Calculated properties

According to r2SCAN meta-GGA, silver indium hafnium sulfide (AgInHfS3) (space group Cmcm) has a mean Bader basin volume (Ag) of 24.1 Å³, a mean Bader basin volume (In) of 22.1 Å³, a mean Bader basin volume (Hf) of 12.3 Å³ and a mean Bader basin volume (S) of 27.1 Å³.

According to r2SCAN meta-GGA, intermetallic Nb6NiRu5 (space group C2/m) has a mean Bader basin volume (Nb) of 13.4 Å³, a mean Bader basin volume (Ni) of 14.0 Å³ and a mean Bader basin volume (Ru) of 18.3 Å³.

At the r²SCAN+U level, CdRhPuO6 (space group P-31c) shows a mean Bader basin volume (Cd) of 14.2 Å³, a mean Bader basin volume (Rh) of 11.3 Å³, a mean Bader basin volume (Pu) of 13.3 Å³ and a mean Bader basin volume (O) of 12.9 Å³.

According to r2SCAN meta-GGA, intermetallic YScRh4Ga2 (space group P4/mmm) has a mean Bader basin volume (Y) of 12.5 Å³, a mean Bader basin volume (Sc) of 9.4 Å³, a mean Bader basin volume (Rh) of 19.0 Å³ and a mean Bader basin volume (Ga) of 13.6 Å³.